Simulation summary

* ordered Ge0.5Si0.5P in #8: r²SCAN+D3(BJ)-ATM unit-cell volume (24 atoms) 506.6 Å³, volume per atom 21.11 Å³
* Pb4S3Te in Amm2: GGA-PBEsol cell volume V (16 atoms) 442.7 Å³
* SrAu2Al2 in I4/mmm: MACE-MPA-0 (machine-learned potential) unit cell volume (Z = 2) 219.4 Å³
* Hg2AgTe2I in #36: r²SCAN cell volume V 861.4 Å³, number of atoms in the cell 24
* PbHf2In4O12 in #1: r²SCAN cell volume V 237.7 Å³, number of formula units Z 1
* GaP in #136: GGA-PBEsol volume of the unit cell (Z = 4) 169.6 Å³
* BeMgC4 in #65: LDA unit cell volume (Z = 2) 128.1 Å³
* AlBiBaS4 in #12: r²SCAN cell volume V 821.9 Å³, number of atoms in the cell 28
* MoReS3Te in P3m1: rVV10 cell volume V 119.7 Å³, number of atoms in the cell 6
* PdPtFe2 in #47: GGA-PBE volume of the unit cell (Z = 1) 55.68 Å³
* Al3InC3 in #187: GGA-PBE cell volume V (Z = 1) 96.90 Å³, volume per atom 13.84 Å³
* AlIn3P2As2 in #160: PET-MAD-S 1.6 (machine-learned potential) unit cell volume (hexagonal axes, 24 atoms) 615.3 Å³, volume per atom 25.64 Å³
* ordered Hf0.25Ti0.75Si2 in #38: PET-OMAD-S (machine-learned potential) unit-cell volume 346.4 Å³, number of atoms in the cell 24
* InLa3Ge in #42: r²SCAN unit cell volume (160 atoms) 4992 Å³
* B2 LiCl: vdW-DF unit cell volume (Z = 1) 37.52 Å³
* Al2PtNi in #123: rSCAN unit cell volume 52.96 Å³, number of atoms in the cell 4